{"compound": "ordered GaP₀.₂₅As₀.₇₅", "space_group": "Pc", "method": "GFN1-xTB (tight binding)", "unit cell volume [Å³]": 377.7, "number of atoms in the cell": 16, "volume per atom [Å³]": 23.61}
{"compound": "YNbF6", "space_group": "P-1", "method": "r2SCAN", "unit cell volume [Å³]": 1217, "number of atoms in the cell": 80, "volume per atom [Å³]": 15.21}
{"compound": "ZnI₂", "space_group": "R3̄m", "method": "rVV10", "unit-cell volume (hexagonal axes, Z = 6) [Å³]": 588.6, "volume per atom [Å³]": 32.70}
{"compound": "NiRh₂LaB", "space_group": "P4/mmm", "method": "MACE-MPA-0 (machine-learned potential)", "volume of the conventional unit cell [Å³]": 75.87, "number of formula units Z": 1, "volume per atom [Å³]": 15.17}